Calculated properties

[r²SCAN+U] MnSnF4 (P-1): field gradient Vzz (Sn) = -19.1 ×10²¹ V/m², field gradient's asymmetry (Sn) = 0.33
[rVV10] MgBe4S2Se3 (Imm2): volume = 18.0 Å³ per atom
[HSE06] SrLaNiO4 (I4mm): calculated gap of one spin = 3.55 eV
[M08-HX] Cs2KMoBrF5 (I4mm): largest spin moment on one atom = 2.608 μB
[HSE06+SOC] Ba3AlP3 (Cmce): undoped Seebeck coefficient (a, 900 K) = -593 μV/K, undoped Seebeck coefficient (c, 900 K) = -333 μV/K
[HSE06] C6H10O5 (P21): calculated band gap = 6.42 eV
[r²SCAN] Sc4HfIn5 (P4/mmm): shear modulus = 47.3 GPa, Young's modulus = 118 GPa, Poisson ratio = 0.25, density = 7.03 g/cm³, hydrostatic bulk modulus = 78.6 GPa, universal anisotropy index = 0.45
[r²SCAN+U shifted to the HSE06 gap] HfVF6 (C2/m): onset of direct absorption at 1 per μm = 4.23 eV, calculated onset above band gap = 0.23 eV, onset of direct absorption at 10 per μm = 4.28 eV, direct absorption at 589 nm = 0.00 per μm, efficiency of an ideal solar cell 0.5 μm thick by direct absorption = 0.0 %
[r²SCAN] Cs2ZnH4 (Pnma): vibrational free energy (50 K) = 96 meV/atom, vibrational free energy (100 K) = 91 meV/atom, vibrational free energy (200 K) = 73 meV/atom, vibrational free energy (298 K) = 49 meV/atom, vibrational free energy (600 K) = -57 meV/atom, vibrational free energy (1000 K) = -247 meV/atom
[r²SCAN] Ca2VO3(AsO4) (Cm) (remark: signs depend on the cell's orientation): piezoelectric stress coefficient (e11) = -0.17 C/m², piezoelectric stress coefficient (e12) = 0.03 C/m², piezoelectric stress coefficient (e13) = 0.01 C/m², piezoelectric stress coefficient (e15) = 0.08 C/m², piezoelectric stress coefficient (e24) = -0.09 C/m², piezoelectric stress coefficient (e26) = -0.07 C/m²
[r²SCAN+rVV10] TlPa3O8 (P63/mmc): net moment = 0.00 μB per atom
[PBE0] InGaZnO4 (P2/m), vacancy-vacancy pair (V_Zn–V_Zn), ordered alloy (remark: v_Zn–v_Zn can rearrange into a lower defect): binding energy (positive if they attract) (v_Zn(-2) + v_Zn(-1) → v_Zn–v_Zn(-3)) = -0.12 eV
[r²SCAN] Ti5Ge3 (P63/mcm): states at the Fermi level per eV per atom of its element (Ti 3d) = 0.81, states at the Fermi level per eV per atom of its element (Ge 4s) = 0.004, states at the Fermi level per eV per atom of its element (Ge 4p) = 0.057
[r²SCAN+rVV10] Ag2SiTe3 (Cc): isochoric specific heat at 298 K = 0.227 J/(g K)
[r²SCAN] Sr2CuFeO3S (P4/nmm): field gradient Vzz (Cu) = 0.108 ×10²¹ V/m², field gradient's asymmetry (Cu) = 0.00, quadrupole coupling size (Cu) = 0.577 MHz, highest NQR line (Cu) = 0.288 MHz, field gradient Vzz (Fe) = 3.50 ×10²¹ V/m², field gradient's asymmetry (Fe) = 0.00
[EAM (force field)] Pt3Ni4Cu (I4/mmm): volume = 12.1 Å³ per atom
[r²SCAN+rVV10] MgPSe3 on MoSeS: binding energy = 14.5 meV/Å², spacing = 3.48 Å, interface dipole = -0.0964 eV
[HSE06] K2AgGa3F12 (R-3m): calculated least direct gap = 4.99 eV, calculated band gap with spin-orbit coupling = 4.84 eV, calculated least direct gap with spin-orbit coupling = 4.84 eV
[r²SCAN] TiNiPdGa (F-43m): elastic constant (C11) = 185 GPa, elastic constant (C12) = 172 GPa, elastic constant (C44) = 65.6 GPa
[r²SCAN] Am(OH)2Cl (P21/m): energy above hull = 0.0 meV/atom, cohesive energy = 4.37 eV/atom, density = 6.91 g/cm³, formation energy with spin-orbit coupling = -2.073 eV/atom
[HSE06] ZnGa2SiAs4 (I-42m): lowest optical phonon at the zone centre (negative if imaginary) = 81.24 cm⁻¹
[r²SCAN shifted to the HSE06 gap] Na2YPuO6 (R3): onset of direct absorption at 1 per μm = 3.34 eV, calculated onset above band gap = 0.06 eV, onset of direct absorption at 10 per μm = 3.41 eV, direct absorption at 589 nm = 0.00 per μm, efficiency of an ideal solar cell 0.5 μm thick by direct absorption = 2.0 %
[r²SCAN] NbRhAuZn (P4mm): mean Bader charge (Nb) = 1.13 e, mean Bader charge (Rh) = -0.82 e, mean Bader charge (Au) = -0.76 e, mean Bader charge (Zn) = 0.45 e
[r²SCAN] Ba4ZrN4 (P-1): vibrational free energy (50 K) = 39 meV/atom, vibrational free energy (100 K) = 34 meV/atom, vibrational free energy (200 K) = 14 meV/atom, vibrational free energy (298 K) = -16 meV/atom, vibrational free energy (600 K) = -148 meV/atom, vibrational free energy (1000 K) = -382 meV/atom